* InGaAs (12.5% In)/GaAs, coherently strained to (001)-oriented GaAs: HSE06+SOC conduction band offset ΔEc (positive if lower in In₀.₁₂₅Ga₀.₈₇₅As) 0.151 eV, valence band offset ΔEv (positive if lower in GaAs) 0.064 eV, calculated band gap of In₀.₁₂₅Ga₀.₈₇₅As 1.089 eV, calculated band gap of GaAs 1.304 eV
* InP/HgMgS (37.5% Hg), coherently strained to (110)-oriented InP: HSE06+SOC (remark: this method failed a lab check: barrier for electrons) conduction band offset ΔEc (positive if lower in InP) -0.116 eV
* β-(Al₀.₁₂₅Ga₀.₈₇₅)₂O₃/β-(Al₀.₇₅In₀.₂₅)₂O₃, coherently strained to (001)-oriented β-Ga₂O₃: a dielectric-dependent hybrid+SOC conduction band offset ΔEc (positive if lower in β-(Al0.125Ga0.875)2O3) 0.585 eV, calculated band gap of β-(Al0.125Ga0.875)2O3 5.23 eV, calculated band gap of β-(Al0.75In0.25)2O3 6.11 eV
* GaAs/AlAs0.25P0.5Sb0.25 on GaAs(001): HSE06+SOC conduction band offset ΔEc (positive if lower in GaAs) -0.037 eV, valence band offset ΔEv (positive if lower in AlAs₀.₂₅P₀.₅Sb₀.₂₅) 0.293 eV, calculated band gap of GaAs 1.304 eV, calculated band gap of AlAs₀.₂₅P₀.₅Sb₀.₂₅ 1.560 eV
* In₀.₄₃₇₅Ga₀.₅₆₂₅As₀.₇₅Sb₀.₂₅/GaAsSb (68.75% Sb), coherently strained to (110)-oriented InP: HSE06+SOC conduction band offset ΔEc (positive if lower in In₀.₄₃₇₅Ga₀.₅₆₂₅As₀.₇₅Sb₀.₂₅) 0.495 eV, valence band offset ΔEv (positive if lower in GaAs₀.₃₁₂₅Sb₀.₆₈₇₅) -0.275 eV, calculated band gap of In₀.₄₃₇₅Ga₀.₅₆₂₅As₀.₇₅Sb₀.₂₅ 0.473 eV, calculated band gap of GaAs₀.₃₁₂₅Sb₀.₆₈₇₅ 0.693 eV
* InAlAs (18.75% In)/InAlP (75% In), coherently strained to (001)-oriented InP: HSE06+SOC conduction band offset ΔEc (positive if lower in In₀.₁₈₇₅Al₀.₈₁₂₅As) -0.157 eV, valence band offset ΔEv (positive if lower in In₀.₇₅Al₀.₂₅P) 0.162 eV, calculated band gap of In₀.₁₈₇₅Al₀.₈₁₂₅As 1.753 eV, calculated band gap of In₀.₇₅Al₀.₂₅P 1.759 eV
* β-(Al₀.₇₅In₀.₂₅)₂O₃/β-(Al₀.₃₇₅Ga₀.₆₂₅)₂O₃, coherently strained to (−201)-oriented β-Ga₂O₃: a dielectric-dependent hybrid+SOC conduction band offset ΔEc (positive if lower in β-(Al0.75In0.25)2O3) -0.417 eV, calculated band gap of β-(Al0.75In0.25)2O3 6.107 eV, calculated band gap of β-(Al0.375Ga0.625)2O3 5.731 eV
* SiGe (43.75% Ge)/Si₀.₃₄₃₇₅Ge₀.₆₂₅Sn₀.₀₃₁₂₅, coherently strained to (001)-oriented Si₀.₅Ge₀.₅: HSE06+SOC conduction band offset ΔEc (positive if lower in Si₀.₅₆₂₅Ge₀.₄₃₇₅) 0.140 eV, valence band offset ΔEv (positive if lower in Si₀.₃₄₃₇₅Ge₀.₆₂₅Sn₀.₀₃₁₂₅) -0.291 eV, calculated band gap of Si₀.₅₆₂₅Ge₀.₄₃₇₅ 0.955 eV, calculated band gap of Si₀.₃₄₃₇₅Ge₀.₆₂₅Sn₀.₀₃₁₂₅ 0.805 eV
* InGaAs (68.75% In)/GaAsSb (43.75% Sb), coherently strained to (001)-oriented GaP₀.₃₁₂₅Sb₀.₆₈₇₅: HSE06+SOC conduction band offset ΔEc (positive if lower in In₀.₆₈₇₅Ga₀.₃₁₂₅As) 0.500 eV, valence band offset ΔEv (positive if lower in GaAs₀.₅₆₂₅Sb₀.₄₃₇₅) -0.309 eV, calculated band gap of In₀.₆₈₇₅Ga₀.₃₁₂₅As 0.473 eV, calculated band gap of GaAs₀.₅₆₂₅Sb₀.₄₃₇₅ 0.664 eV
* Sr0.5Pb0.5HfO3/La0.5Y0.5ScO3 on KNbO3(001): a dielectric-dependent hybrid+SOC (remark: this method failed a lab check: barrier for electrons) conduction band offset ΔEc (positive if lower in Sr₀.₅Pb₀.₅HfO₃) 1.835 eV
* In₀.₇₅Al₀.₁₈₇₅Ga₀.₀₆₂₅As₀.₆₂₅Sb₀.₃₇₅/In₀.₂₅Al₀.₁₈₇₅Ga₀.₅₆₂₅Sb, coherently strained to (110)-oriented GaSb: HSE06+SOC conduction band offset ΔEc (positive if lower in In₀.₇₅Al₀.₁₈₇₅Ga₀.₀₆₂₅As₀.₆₂₅Sb₀.₃₇₅) 0.661 eV, valence band offset ΔEv (positive if lower in In₀.₂₅Al₀.₁₈₇₅Ga₀.₅₆₂₅Sb) -0.411 eV, calculated band gap of In₀.₇₅Al₀.₁₈₇₅Ga₀.₀₆₂₅As₀.₆₂₅Sb₀.₃₇₅ 0.456 eV, calculated band gap of In₀.₂₅Al₀.₁₈₇₅Ga₀.₅₆₂₅Sb 0.706 eV
* AlGaAs (68.75% Al)/InAlP (37.5% In), coherently strained to (001)-oriented GaAs: HSE06+SOC conduction band offset ΔEc (positive if lower in Al₀.₆₈₇₅Ga₀.₃₁₂₅As) -0.249 eV, valence band offset ΔEv (positive if lower in In₀.₃₇₅Al₀.₆₂₅P) 0.436 eV, calculated band gap of Al₀.₆₈₇₅Ga₀.₃₁₂₅As 1.954 eV, calculated band gap of In₀.₃₇₅Al₀.₆₂₅P 2.141 eV
* SiGe (50% Ge)/SiGe (25% Ge), coherently strained to (110)-oriented Si: HSE06+SOC conduction band offset ΔEc (positive if lower in Si₀.₅Ge₀.₅) -0.050 eV, valence band offset ΔEv (positive if lower in Si₀.₇₅Ge₀.₂₅) 0.263 eV, calculated band gap of Si₀.₅Ge₀.₅ 0.693 eV, calculated band gap of Si₀.₇₅Ge₀.₂₅ 0.907 eV
* InAs0.8125Sb0.1875/In0.5Ga0.5As0.9375Sb0.0625 on GaSb(001): HSE06+SOC conduction band offset ΔEc (positive if lower in InAs₀.₈₁₂₅Sb₀.₁₈₇₅) 0.038 eV, valence band offset ΔEv (positive if lower in In₀.₅Ga₀.₅As₀.₉₃₇₅Sb₀.₀₆₂₅) -0.008 eV, calculated band gap of InAs₀.₈₁₂₅Sb₀.₁₈₇₅ 0.111 eV, calculated band gap of In₀.₅Ga₀.₅As₀.₉₃₇₅Sb₀.₀₆₂₅ 0.141 eV
* AlGaSb (37.5% Al)/AlGaSb (18.75% Al), coherently strained to (001)-oriented GaSb: HSE06+SOC conduction band offset ΔEc (positive if lower in Al₀.₃₇₅Ga₀.₆₂₅Sb) -0.178 eV, valence band offset ΔEv (positive if lower in Al₀.₁₈₇₅Ga₀.₈₁₂₅Sb) -0.081 eV, calculated band gap of Al₀.₃₇₅Ga₀.₆₂₅Sb 1.058 eV, calculated band gap of Al₀.₁₈₇₅Ga₀.₈₁₂₅Sb 0.800 eV
* In0.75Al0.25As0.1875P0.8125/InP on InP(001): HSE06+SOC conduction band offset ΔEc (positive if lower in In₀.₇₅Al₀.₂₅As₀.₁₈₇₅P₀.₈₁₂₅) -0.236 eV, valence band offset ΔEv (positive if lower in InP) 0.016 eV, calculated band gap of In₀.₇₅Al₀.₂₅As₀.₁₈₇₅P₀.₈₁₂₅ 1.605 eV, calculated band gap of InP 1.384 eV
* In0.1875Al0.0625Ga0.75As/InP on InP(110): HSE06+SOC conduction band offset ΔEc (positive if lower in In₀.₁₈₇₅Al₀.₀₆₂₅Ga₀.₇₅As) 0.283 eV, valence band offset ΔEv (positive if lower in InP) 0.493 eV, calculated band gap of In₀.₁₈₇₅Al₀.₀₆₂₅Ga₀.₇₅As 0.608 eV, calculated band gap of InP 1.384 eV
* AgNbO₃/NaSbO₃, coherently strained to (001)-oriented NaTa₀.₅Sb₀.₅O₃: a dielectric-dependent hybrid+SOC (remark: this method failed a lab check: barrier for electrons) conduction band offset ΔEc (positive if lower in AgNbO₃) -0.248 eV
* InAsP (93.75% P)/AlAsSb (50% Sb), coherently strained to (001)-oriented InP: HSE06+SOC conduction band offset ΔEc (positive if lower in InAs₀.₀₆₂₅P₀.₉₃₇₅) 0.648 eV, valence band offset ΔEv (positive if lower in AlAs₀.₅Sb₀.₅) -0.391 eV, calculated band gap of InAs₀.₀₆₂₅P₀.₉₃₇₅ 1.309 eV, calculated band gap of AlAs₀.₅Sb₀.₅ 1.566 eV
* GaAs0.125Sb0.875/GaAs0.3125Sb0.6875 on GaAs0.125Sb0.875(001): HSE06+SOC conduction band offset ΔEc (positive if lower in GaAs₀.₁₂₅Sb₀.₈₇₅) -0.162 eV, valence band offset ΔEv (positive if lower in GaAs₀.₃₁₂₅Sb₀.₆₈₇₅) 0.0207 eV, calculated band gap of GaAs₀.₁₂₅Sb₀.₈₇₅ 0.570 eV, calculated band gap of GaAs₀.₃₁₂₅Sb₀.₆₈₇₅ 0.429 eV
* InGaP (68.75% In)/InGaAs (12.5% In), coherently strained to (001)-oriented In₀.₁₂₅Ga₀.₈₇₅As: HSE06+SOC conduction band offset ΔEc (positive if lower in In₀.₆₈₇₅Ga₀.₃₁₂₅P) -0.170 eV, valence band offset ΔEv (positive if lower in In₀.₁₂₅Ga₀.₈₇₅As) -0.428 eV, calculated band gap of In₀.₆₈₇₅Ga₀.₃₁₂₅P 1.650 eV, calculated band gap of In₀.₁₂₅Ga₀.₈₇₅As 1.051 eV
* ZnCdS (31.25% Zn)/Hg₀.₂₅Zn₀.₇₅S₀.₈₁₂₅Se₀.₁₈₇₅, coherently strained to (001)-oriented GaAs: HSE06+SOC conduction band offset ΔEc (positive if lower in Zn₀.₃₁₂₅Cd₀.₆₈₇₅S) 0.038 eV, valence band offset ΔEv (positive if lower in Hg₀.₂₅Zn₀.₇₅S₀.₈₁₂₅Se₀.₁₈₇₅) -0.368 eV, calculated band gap of Zn₀.₃₁₂₅Cd₀.₆₈₇₅S 2.353 eV, calculated band gap of Hg₀.₂₅Zn₀.₇₅S₀.₈₁₂₅Se₀.₁₈₇₅ 2.022 eV
* InP/In₀.₃₇₅Al₀.₅Ga₀.₁₂₅As, coherently strained to (001)-oriented InP: HSE06+SOC conduction band offset ΔEc (positive if lower in InP) 0.220 eV, valence band offset ΔEv (positive if lower in In₀.₃₇₅Al₀.₅Ga₀.₁₂₅As) -0.229 eV, calculated band gap of InP 1.384 eV, calculated band gap of In₀.₃₇₅Al₀.₅Ga₀.₁₂₅As 1.375 eV
* In₀.₁₈₇₅Al₀.₆₂₅Ga₀.₁₈₇₅P/InAlP (25% In), coherently strained to (001)-oriented GaAs: HSE06+SOC conduction band offset ΔEc (positive if lower in In₀.₁₈₇₅Al₀.₆₂₅Ga₀.₁₈₇₅P) -0.036 eV, valence band offset ΔEv (positive if lower in In₀.₂₅Al₀.₇₅P) 0.084 eV, calculated band gap of In₀.₁₈₇₅Al₀.₆₂₅Ga₀.₁₈₇₅P 2.001 eV, calculated band gap of In₀.₂₅Al₀.₇₅P 2.049 eV
* Zn₀.₂₅Mg₀.₇₅S₀.₄₃₇₅Te₀.₅₆₂₅/Zn₀.₄₃₇₅Cd₀.₅₆₂₅Se₀.₁₈₇₅Te₀.₈₁₂₅, coherently strained to (001)-oriented ZnTe: HSE06+SOC conduction band offset ΔEc (positive if lower in Zn₀.₂₅Mg₀.₇₅S₀.₄₃₇₅Te₀.₅₆₂₅) -0.424 eV, valence band offset ΔEv (positive if lower in Zn₀.₄₃₇₅Cd₀.₅₆₂₅Se₀.₁₈₇₅Te₀.₈₁₂₅) -0.746 eV, calculated band gap of Zn₀.₂₅Mg₀.₇₅S₀.₄₃₇₅Te₀.₅₆₂₅ 2.54 eV, calculated band gap of Zn₀.₄₃₇₅Cd₀.₅₆₂₅Se₀.₁₈₇₅Te₀.₈₁₂₅ 1.37 eV
* Al₀.₈₇₅Ga₀.₁₂₅As₀.₆₂₅P₀.₃₇₅/AlAsP (37.5% P), coherently strained to (001)-oriented GaAs: HSE06+SOC conduction band offset ΔEc (positive if lower in Al₀.₈₇₅Ga₀.₁₂₅As₀.₆₂₅P₀.₃₇₅) -0.063 eV, valence band offset ΔEv (positive if lower in AlAs₀.₆₂₅P₀.₃₇₅) 0.078 eV, calculated band gap of Al₀.₈₇₅Ga₀.₁₂₅As₀.₆₂₅P₀.₃₇₅ 1.920 eV, calculated band gap of AlAs₀.₆₂₅P₀.₃₇₅ 1.935 eV
* InGaSb (12.5% In)/AlSb, coherently strained to (001)-oriented GaSb: HSE06+SOC conduction band offset ΔEc (positive if lower in In₀.₁₂₅Ga₀.₈₇₅Sb) 0.516 eV, valence band offset ΔEv (positive if lower in AlSb) 0.487 eV, calculated band gap of In₀.₁₂₅Ga₀.₈₇₅Sb 0.453 eV, calculated band gap of AlSb 1.456 eV
* In₀.₁₈₇₅Ga₀.₈₁₂₅As₀.₆₈₇₅Sb₀.₃₁₂₅/GaAsSb (25% Sb), coherently strained to (001)-oriented InP: HSE06+SOC conduction band offset ΔEc (positive if lower in In₀.₁₈₇₅Ga₀.₈₁₂₅As₀.₆₈₇₅Sb₀.₃₁₂₅) 0.0457 eV, valence band offset ΔEv (positive if lower in GaAs₀.₇₅Sb₀.₂₅) -0.0145 eV, calculated band gap of In₀.₁₈₇₅Ga₀.₈₁₂₅As₀.₆₈₇₅Sb₀.₃₁₂₅ 0.569 eV, calculated band gap of GaAs₀.₇₅Sb₀.₂₅ 0.600 eV
* CdSTe (25% Te)/InGaAs (68.75% In), coherently strained to (110)-oriented Cd₀.₂₅Mg₀.₇₅Se: HSE06+SOC (remark: this method failed a lab check: barrier for electrons) conduction band offset ΔEc (positive if lower in CdS₀.₇₅Te₀.₂₅) -0.304 eV
* In₀.₃₇₅Al₀.₁₈₇₅Ga₀.₄₃₇₅As/InGaAs (50% In), coherently strained to (001)-oriented In₀.₃₇₅Al₀.₆₂₅As: HSE06+SOC conduction band offset ΔEc (positive if lower in In₀.₃₇₅Al₀.₁₈₇₅Ga₀.₄₃₇₅As) -0.226 eV, valence band offset ΔEv (positive if lower in In₀.₅Ga₀.₅As) -0.120 eV, calculated band gap of In₀.₃₇₅Al₀.₁₈₇₅Ga₀.₄₃₇₅As 1.05 eV, calculated band gap of In₀.₅Ga₀.₅As 0.703 eV
* β-Al0.75In0.25GaO3/β-(Al0.25Ga0.75)2O3, coherently strained to (010)-oriented β-(Al0.25Ga0.75)2O3: a dielectric-dependent hybrid+SOC conduction band offset ΔEc (positive if lower in β-Al₀.₇₅In₀.₂₅GaO₃) -0.024 eV, calculated band gap of β-Al₀.₇₅In₀.₂₅GaO₃ 5.611 eV, calculated band gap of β-(Al0.25Ga0.75)2O3 5.583 eV
* GaAsSb (75% Sb)/InAs, coherently strained to (110)-oriented InP: HSE06+SOC conduction band offset ΔEc (positive if lower in GaAs₀.₂₅Sb₀.₇₅) -0.732 eV, valence band offset ΔEv (positive if lower in InAs) 0.438 eV, calculated band gap of GaAs₀.₂₅Sb₀.₇₅ 0.669 eV, calculated band gap of InAs 0.375 eV